First-principles data

Calculations on Li3MgZn6Al2 (R3m, #160) with MACE-MPA-0 (machine-learned potential) yield an energy of formation of -0.16 eV/atom.